Simulation summary

r2SCAN meta-GGA gives intermetallic Pt$_6$CuGa (space group P4/mmm) an average net Bader charge per Pt atom of -0.26 e, an average net Bader charge per Cu atom of 0.50 e and an average net Bader charge per Ga atom of 1.04 e.